Computed values

r2SCAN with HSE06 band edges run on Bi2CaO4 [C2/m], Ca self-interstitial, at the defect's most favorable μ limit (remark: further charges may be stable) finished: formation energy at the VBM for charge state +2 = -1.60 eV, formation energy at the VBM for charge state +1 = 1.25 eV, formation energy at the VBM for charge state 0 = 4.15 eV
HSE run on F3Tl [Pnma] finished: computed minimum direct band gap = 3.34 eV, computed Eg (with SOC) = 3.30 eV, computed lowest direct energy gap with spin–orbit effects = 3.30 eV
r²SCAN run on MgSe [P42/mnm] finished: lowest q = 0 optical phonon frequency ν_opt (minus sign if imaginary) = 27.14 cm-1, average lattice thermal conductivity at room temperature = 10.13 W/m·K, phonon thermal conductivity perpendicular to the c-axis at room temperature = 9.071 W/m·K, c-axis lattice thermal conductivity at room temperature = 12.26 W/m·K, lattice thermal conductivity (κxx + κyy + κzz)/3 at room temperature with one isotope per element = 10.63 W/m·K
RPA@r2SCAN run on In2AsSb [P-4m2] finished: energy difference ΔE with respect to the R3m ordered configuration = -5.309 meV/atom